DFT results

Compound; Symmetry; Functional; Remark; Result
RbCr2PaO8; C2/m; r2SCAN shifted to the HSE06 gap; -; "calculated absorption threshold measured from the band-gap energy 0.34 eV; threshold energy for direct absorption of 10 per micrometer 2.37 eV; direct absorption coefficient at 589 nm 0.00 per μm; ideal solar cell efficiency for a 0.5 μm thick absorber with direct absorption only 10.7 %"
tetragonal AsFSrZn; P4/nmm; r2SCAN shifted to the HSE06 gap; -; "calculated absorption threshold measured from the band-gap energy 1.23 eV; threshold energy for direct absorption of 10 per micrometer 3.25 eV; direct absorption coefficient at 589 nm 0.0080 per μm; ideal solar cell efficiency for a 0.5 μm thick absorber with direct absorption only 4.4 %"
monoclinic Br4SnV; P2/m; r2SCAN+U+rVV10 shifted to the HSE06 gap; -; "calculated absorption threshold measured from the band-gap energy 0.36 eV; threshold energy for direct absorption of 10 per micrometer 4.00 eV; direct absorption coefficient at 589 nm 0.00 per μm; ideal solar cell efficiency for a 0.5 μm thick absorber with direct absorption only 5.0 %"
monoclinic Ag2CdSSe3Sn; Cm; r2SCAN+rVV10 shifted to the HSE06 gap; -; "calculated absorption threshold measured from the band-gap energy 0.04 eV; threshold energy for direct absorption of 10 per micrometer 2.10 eV; direct absorption coefficient at 589 nm 10 per μm; ideal solar cell efficiency for a 0.5 μm thick absorber with direct absorption only 25.5 %"
orthorhombic Ag2F8PdTl; Cmmm; r2SCAN shifted to the HSE06 gap; -; "calculated absorption threshold measured from the band-gap energy 0.11 eV; threshold energy for direct absorption of 10 per micrometer 1.84 eV; ideal solar cell efficiency for a 0.5 μm thick absorber with direct absorption only 26.8 %"
monoclinic Bi2O6VZn; Cm; r2SCAN+U shifted to the HSE06 gap; -; "calculated absorption threshold measured from the band-gap energy 0.66 eV; threshold energy for direct absorption of 10 per micrometer 4.29 eV; direct absorption coefficient at 589 nm 0.00 per μm; ideal solar cell efficiency for a 0.5 μm thick absorber with direct absorption only 2.8 %"
Ba4TiRu3O12; R-3m; r2SCAN shifted to the HSE06 gap; -; "calculated absorption threshold measured from the band-gap energy 0.15 eV; threshold energy for direct absorption of 10 per micrometer 1.58 eV; direct absorption coefficient at 589 nm 7.8 per μm; ideal solar cell efficiency for a 0.5 μm thick absorber with direct absorption only 28.2 %"
Mn5Ti(PO4)6; P1; r2SCAN+U shifted to the HSE06 gap; -; "calculated absorption threshold measured from the band-gap energy 0.14 eV; threshold energy for direct absorption of 10 per micrometer 2.27 eV; direct absorption coefficient at 589 nm 3.6 per μm; ideal solar cell efficiency for a 0.5 μm thick absorber with direct absorption only 20.2 %"
orthorhombic Er2PbSe4; Pnma; r2SCAN+rVV10 shifted to the HSE06 gap; 4f levels left out; "calculated absorption threshold measured from the band-gap energy 0.40 eV; threshold energy for direct absorption of 10 per micrometer 3.29 eV; direct absorption coefficient at 589 nm 0.00 per μm; ideal solar cell efficiency for a 0.5 μm thick absorber with direct absorption only 4.1 %"
triclinic C24H12F8I2N6O2; P-1; r2SCAN+rVV10 shifted to the HSE06 gap; -; "calculated absorption threshold measured from the band-gap energy 0.08 eV; threshold energy for direct absorption of 10 per micrometer 3.32 eV; direct absorption coefficient at 589 nm 0.00 per μm; ideal solar cell efficiency for a 0.5 μm thick absorber with direct absorption only 6.4 %"
orthorhombic La2S7Th2; Imm2; r2SCAN shifted to the HSE06 gap; -; "calculated absorption threshold measured from the band-gap energy 1.20 eV; threshold energy for direct absorption of 10 per micrometer 3.26 eV; direct absorption coefficient at 589 nm 0.35 per μm; ideal solar cell efficiency for a 0.5 μm thick absorber with direct absorption only 8.7 %"
In4SnSe7; Pc; r2SCAN+rVV10 shifted to the HSE06 gap; -; "calculated absorption threshold measured from the band-gap energy 0.11 eV; threshold energy for direct absorption of 10 per micrometer 2.93 eV; direct absorption coefficient at 589 nm 0.00 per μm; ideal solar cell efficiency for a 0.5 μm thick absorber with direct absorption only 15.7 %"
monoclinic At2Br; C2; r2SCAN+rVV10 shifted to the HSE06 gap; -; "calculated absorption threshold measured from the band-gap energy 0.09 eV; threshold energy for direct absorption of 10 per micrometer 1.98 eV; direct absorption coefficient at 589 nm 23 per μm; ideal solar cell efficiency for a 0.5 μm thick absorber with direct absorption only 28.0 %"
monoclinic RbSb2; C2/m; r2SCAN+rVV10 shifted to the HSE06 gap; -; "calculated absorption threshold measured from the band-gap energy 0.71 eV; threshold energy for direct absorption of 10 per micrometer 1.86 eV; direct absorption coefficient at 589 nm 20 per μm; ideal solar cell efficiency for a 0.5 μm thick absorber with direct absorption only 15.3 %"
Ca6RuN5; Cmcm; r2SCAN shifted to the HSE06 gap; -; "calculated absorption threshold measured from the band-gap energy 0.00 eV; threshold energy for direct absorption of 10 per micrometer 3.27 eV; direct absorption coefficient at 589 nm 6.2 per μm; ideal solar cell efficiency for a 0.5 μm thick absorber with direct absorption only 30.1 %"
monoclinic GeSe4Tl4; C2/c; r2SCAN+rVV10 shifted to the HSE06 gap; -; "calculated absorption threshold measured from the band-gap energy 0.37 eV; threshold energy for direct absorption of 10 per micrometer 2.16 eV; direct absorption coefficient at 589 nm 6.4 per μm; ideal solar cell efficiency for a 0.5 μm thick absorber with direct absorption only 21.5 %"
Rb3Ce3NpS8; R-3m; r2SCAN+rVV10 shifted to the HSE06 gap; -; "calculated absorption threshold measured from the band-gap energy 0.00 eV; threshold energy for direct absorption of 10 per micrometer 2.44 eV; direct absorption coefficient at 589 nm 0.00 per μm; ideal solar cell efficiency for a 0.5 μm thick absorber with direct absorption only 10.9 %"
Sr2CuO2F2; I4/mmm; r2SCAN shifted to the HSE06 gap; -; "calculated absorption threshold measured from the band-gap energy 1.02 eV; threshold energy for direct absorption of 10 per micrometer 3.25 eV; direct absorption coefficient at 589 nm 0.00 per μm; ideal solar cell efficiency for a 0.5 μm thick absorber with direct absorption only 1.6 %"
trigonal Cl3Cr3I4Se; P3m1; r2SCAN+U+rVV10 shifted to the HSE06 gap; -; "calculated absorption threshold measured from the band-gap energy 0.29 eV; threshold energy for direct absorption of 10 per micrometer 2.34 eV; direct absorption coefficient at 589 nm 4.1 per μm; ideal solar cell efficiency for a 0.5 μm thick absorber with direct absorption only 19.1 %"
monoclinic NaO7P2Ru; C2; r2SCAN shifted to the HSE06 gap; -; "calculated absorption threshold measured from the band-gap energy 0.28 eV; threshold energy for direct absorption of 10 per micrometer 4.35 eV; direct absorption coefficient at 589 nm 0.00 per μm; ideal solar cell efficiency for a 0.5 μm thick absorber with direct absorption only 9.8 %"
monoclinic Br7Cs3Nb; Cm; r2SCAN+rVV10 shifted to the HSE06 gap; -; "calculated absorption threshold measured from the band-gap energy 0.05 eV; threshold energy for direct absorption of 10 per micrometer 3.19 eV; direct absorption coefficient at 589 nm 0.00 per μm; ideal solar cell efficiency for a 0.5 μm thick absorber with direct absorption only 8.9 %"
CdFe2I2Br6; P-3; r2SCAN+U+rVV10 shifted to the HSE06 gap; -; "calculated absorption threshold measured from the band-gap energy 0.02 eV; threshold energy for direct absorption of 10 per micrometer 2.12 eV; direct absorption coefficient at 589 nm 7.4 per μm; ideal solar cell efficiency for a 0.5 μm thick absorber with direct absorption only 22.2 %"
tetragonal AlBiHf2Pd2; I-42d; r2SCAN shifted to the HSE06 gap; -; "calculated absorption threshold measured from the band-gap energy 0.47 eV; threshold energy for direct absorption of 10 per micrometer 1.48 eV; direct absorption coefficient at 589 nm 42 per μm; ideal solar cell efficiency for a 0.5 μm thick absorber with direct absorption only 12.2 %"
Bi2Sn3S6; C2/m; r2SCAN+rVV10 shifted to the HSE06 gap; -; "calculated absorption threshold measured from the band-gap energy 0.41 eV; threshold energy for direct absorption of 10 per micrometer 1.55 eV; direct absorption coefficient at 589 nm 28 per μm; ideal solar cell efficiency for a 0.5 μm thick absorber with direct absorption only 10.9 %"
hexagonal Cs2Pt; P63/mmc; r2SCAN shifted to the HSE06 gap+SOC; -; "calculated absorption threshold measured from the band-gap energy 0.00 eV; threshold energy for direct absorption of 10 per micrometer 2.21 eV; direct absorption coefficient at 589 nm 2.2 per μm; ideal solar cell efficiency for a 0.5 μm thick absorber with direct absorption only 20.6 %"
monoclinic K3La2SmTe6; C2/m; r2SCAN+rVV10 shifted to the HSE06 gap; 4f levels left out; "calculated absorption threshold measured from the band-gap energy 0.63 eV; threshold energy for direct absorption of 10 per micrometer 2.86 eV; direct absorption coefficient at 589 nm 0.00 per μm; ideal solar cell efficiency for a 0.5 μm thick absorber with direct absorption only 6.2 %"
orthorhombic Ce2N4SrZn; Cmcm; r2SCAN shifted to the HSE06 gap; -; "calculated absorption threshold measured from the band-gap energy 0.26 eV; threshold energy for direct absorption of 10 per micrometer 2.87 eV; direct absorption coefficient at 589 nm 0.00 per μm; ideal solar cell efficiency for a 0.5 μm thick absorber with direct absorption only 10.5 %"
monoclinic K3NaO8Ru2; C2/c; r2SCAN shifted to the HSE06 gap; -; "calculated absorption threshold measured from the band-gap energy 0.09 eV; threshold energy for direct absorption of 10 per micrometer 2.81 eV; direct absorption coefficient at 589 nm 0.00 per μm; ideal solar cell efficiency for a 0.5 μm thick absorber with direct absorption only 7.5 %"
tetragonal AgInTe2; P-4m2; r2SCAN+rVV10 shifted to the HSE06 gap; -; "calculated absorption threshold measured from the band-gap energy 0.05 eV; threshold energy for direct absorption of 10 per micrometer 1.86 eV; direct absorption coefficient at 589 nm 17 per μm; ideal solar cell efficiency for a 0.5 μm thick absorber with direct absorption only 21.9 %"
monoclinic CsFeGdO3; P21/m; r2SCAN+U shifted to the HSE06 gap; -; "calculated absorption threshold measured from the band-gap energy 0.07 eV; threshold energy for direct absorption of 10 per micrometer 4.06 eV; direct absorption coefficient at 589 nm 0.00 per μm; ideal solar cell efficiency for a 0.5 μm thick absorber with direct absorption only 8.3 %"
tetragonal AsGaO4; I41md; r2SCAN shifted to the HSE06 gap; -; "calculated absorption threshold measured from the band-gap energy 0.59 eV; threshold energy for direct absorption of 10 per micrometer 4.56 eV; direct absorption coefficient at 589 nm 0.00 per μm; ideal solar cell efficiency for a 0.5 μm thick absorber with direct absorption only 4.5 %"
rhombohedral Al2Te3; R3; r2SCAN+rVV10 shifted to the HSE06 gap; -; "calculated absorption threshold measured from the band-gap energy 0.66 eV; threshold energy for direct absorption of 10 per micrometer 3.06 eV; direct absorption coefficient at 589 nm 1.1 per μm; ideal solar cell efficiency for a 0.5 μm thick absorber with direct absorption only 17.5 %"